Q: What does RPA, on RPBE's structures give for a (201)-oriented surface of ordered Hf0.25Ti0.75N (Cmmm) (sites: 1)?
A: The ΔE_H* (RPA) is -0.24 eV, the ΔE_S* (RPA) is -1.06 eV and the RPA adsorption energy of H relative to that of S is 0.82 eV.